DFT results

Calculations on Pt12ZnIn3 (space group P4/mmm) with DFT-r2SCAN yield a D(EF) with spin-orbit interaction of 0.80 per eV per atom. With DFT-r2SCAN, we obtain for Cu₃SSe₃Ta (space group R3m) (at 600 K) a lattice thermal conductivity κL in the a direction of 2.4 W/m·K, a κL,b of 2.4 W/m·K and a lattice thermal conductivity along the c axis of 2.2 W/m·K. Calculations on CrVO4 (space group Cmmm) with BLYP (remark: doubtful) yield a total magnetic moment per atom of 0.50 Bohr magnetons per atom. Calculations on C₃₄H₄₄ (space group P-1) with r2SCAN+rVV10 yield an elastic modulus c11 of 20.6 GPa, an elastic modulus c12 of 12.9 GPa, an elastic modulus c13 of 3.0 GPa, an elastic modulus c22 of 16.6 GPa, an elastic modulus c23 of 4.1 GPa and an elastic modulus c33 of 32.9 GPa. Calculations on BMn₂ (space group I4/mcm) (+3% uniaxial strain along [100]) with BEEF-vdW yield a density of states within about 0.2 eV of the Fermi energy of 0.892 states/eV per atom, an E(ε) − E(0) of 8.992 meV per atom and a uniaxial stress (tension positive) of 10.81 GPa. Calculations on NbTiIr6 (space group P-6m2) with LAK yield a density of states within about 0.2 eV of the Fermi energy of 0.485 states/eV per atom. Calculations on N substituting for O (N_O) in Ca₅O₆Zn (space group C2/m) (site 8j at 0.24 0.34 0.75) with r2SCAN with HSE06 band edges (remark: further charges may be stable) yield a ZPL (e⁻ capture at q = 0) of 2.94 eV, a lattice relaxation energy for electron capture by the 0 charge state of 1.05 eV, a mean phonon energy ħω for electron capture at q = 0 of 52 meV, a lower limit of the Huang-Rhys parameter for electron capture at q = 0 of 20.4, a classical nonradiative multiphonon (NMP) barrier for electron capture in charge state 0 of 0.85 eV and a luminescence peak if a centre of charge 0 captures an electron radiatively of 1.89 eV. Calculations on CaFe2O4 (space group Pnma) (at 600 K) with r2SCAN+U yield a median MFP of heat-carrying phonons of 10 nm, a median vg (heat carriers) of 3.9 km s⁻¹ and a median relaxation time of heat-carrying phonons of 2.3 ps. With r2SCAN and r2SCAN+rVV10, we obtain for Ba₂Se₅Si (space group Cm) (remark: signs depend on the cell's orientation) a linear EO (Pockels) coefficient r53 of -1.98 pm/V, a linear EO (Pockels) coefficient r51 of 1.14 pm/V, a linear EO (Pockels) coefficient r31 of -0.85 pm/V and a linear EO (Pockels) coefficient r23 of -0.76 pm/V. Calculations on Co₉MnTa₂ (space group P4/mmm) with DFT-r2SCAN yield an absolute value of the spin moment μS at the Ta site (SOC included) of 0.27 μB, an absolute value of the spin moment μS at the Mn site (SOC included) of 3.51 μB and a net spin magnetic moment including spin–orbit interaction of 13.10 μB per formula unit. With DFT-r2SCAN, we obtain for AgMgRhF6 (space group P-31c) a Vzz(Ag) of -2.78 ×10²¹ V/m², an EFG asymmetry parameter η at the Ag site of 0.00, a Vzz(Mg) of 0.61 ×10²¹ V/m², an EFG asymmetry parameter η at the Mg site of 0.00, an absolute value of the nuclear quadrupole coupling constant of magnesium of 2.96 MHz and a highest Mg NQR frequency of 0.888 MHz. With DFT-r2SCAN, we obtain for Mn3WO6 (space group R-3) a theoretical density of 6.31 g cm⁻³, an energy relative to the most stable decomposition products of 29 meV per atom and a cohesive energy (E_coh) of 5.59 eV atom⁻¹.